DFT results

We ran PBEsol on Al3Pt5 in Pbam, No. 55 and found that its conventional cell volume (16 atoms) is 230.2 Å³ and its volume per atom is 14.39 Å³.
We ran MACE-MPA-0 (machine-learned potential) on MgPd2Ti in P4/mmm, No. 123 and found that its cell volume is 65.13 Å³ and its number of formula units Z is 1.
When GeN4O2Si2Ti in P1, No. 1 is calculated with PBEsol, the cell volume V is 136.1 Å³ and the number of atoms in the cell is 10.
When AlV6Zn in Pm-3, No. 200 is calculated with r2SCAN, the unit cell volume is 107.6 Å³ and the number of atoms in the cell is 8.
We ran rev-vdW-DF2 on ScSe5 in Cmcm and found that its unit cell volume is 616.2 Å³ and its number of formula units Z is 4.
When Ta5W in P4/mmm, No. 123 is calculated with PET-OMat-S (machine-learned potential), the volume of the unit cell (Z = 1) is 107.1 Å³.
When Li2Nb2O7Pb in I4/mmm, No. 139 is calculated with MACE-MPA-0 (machine-learned potential), the unit-cell volume (24 atoms) is 298.9 Å³.
We ran PBEsol on Al2N7Sc2Y3 in R-3m, No. 166 and found that its cell volume V (hexagonal axes) is 490.4 Å³ and its number of atoms in the cell is 42.
We ran r2SCAN on Ag12Al5Ga in P-62m and found that its conventional cell volume (18 atoms) is 296.9 Å³.
When Ba3IInTe4 in I4/mcm, No. 140 is calculated with r2SCAN, the volume of the conventional unit cell (Z = 4) is 1404 Å³.
When V4FeOsSi2 in Pm is calculated with r2SCAN, the unit-cell volume is 100.2 Å³ and the number of formula units Z is 1.
We ran PBEsol on B5N8Sc3 in Cm, No. 8 and found that its volume of the conventional unit cell is 298.4 Å³ and its number of formula units Z is 2.
When TeZn in I4/m, No. 87 is calculated with SevenNet-l3i5 (machine-learned potential), the volume of the unit cell is 572.3 Å³, the number of formula units Z is 8 and the volume per atom is 35.77 Å³.
When NaScNi4Si2 in P-6m2 is calculated with PBEsol, the unit cell volume (8 atoms) is 119.7 Å³.
We ran r2SCAN on GaMg4NbRh4 in Amm2, No. 38 and found that its volume of the unit cell (20 atoms) is 312.2 Å³.
We ran PW91 on NPY2 in P4/mmm, No. 123 and found that its cell volume is 75.69 Å³ and its number of formula units Z is 1.
We ran LDA on AlW3 in Immm and found that its conventional cell volume (Z = 2) is 120.6 Å³.
When Y2S3 in Pnma is calculated with HSE06, the unit cell volume is 429.0 Å³ and the number of atoms in the cell is 20.
When Ge5Sn in I-4m2, No. 119 is calculated with r2SCAN, the conventional cell volume is 297.8 Å³, the number of atoms in the cell is 12 and the volume per atom is 24.82 Å³.
When Be12Ni in I4/mmm, No. 139 is calculated with r2SCAN, the conventional cell volume (Z = 2) is 212.2 Å³.
When RbKS in Pnma is calculated with r²SCAN+rVV10, the unit cell volume (12 atoms) is 379.8 Å³ and the volume per atom is 31.65 Å³.
We ran PBEsol on Y3CuAg2In3 in P-62m and found that its unit-cell volume is 194.7 Å³ and its number of formula units Z is 1.
When MnTi3 in Fm-3m, No. 225 is calculated with optB86b-vdW, the unit-cell volume (Z = 4) is 237.6 Å³ and the volume per atom is 14.85 Å³.
When ordered ZrVGe0.5Si0.5 in P4mm, No. 99 is calculated with SevenNet-l3i5 (machine-learned potential), the unit cell volume (6 atoms) is 100.8 Å³ and the volume per atom is 16.79 Å³.
We ran r²SCAN+U on FLi2MnO4V in Pnma, No. 62 and found that its unit cell volume is 821.5 Å³ and its number of formula units Z is 8.
When CrTa2Zn in P4/mmm, No. 123 is calculated with SCAN, the unit-cell volume (Z = 1) is 60.07 Å³.
When BiIO6 in P312 is calculated with r²SCAN+rVV10, the unit cell volume (8 atoms) is 123.0 Å³.
We ran PBE on Fe2PtNi in P2/m and found that its volume of the conventional unit cell (4 atoms) is 51.14 Å³.
When Y2BiO2 in I4/mmm is calculated with PBEsol, the conventional cell volume is 196.5 Å³ and the number of atoms in the cell is 10.
We ran MACE-MPA-0 (machine-learned potential) on AlN6Sc4Y in Cm, No. 8 and found that its unit cell volume (Z = 2) is 280.1 Å³.
When CoNi2Ga3 in P4/mmm is calculated with SevenNet-0 (machine-learned potential), the volume of the conventional unit cell is 73.21 Å³ and the number of formula units Z is 1.
When Ge4Si3Zr in Pmm2, No. 25 is calculated with r2SCAN, the unit cell volume is 187.1 Å³ and the number of atoms in the cell is 8.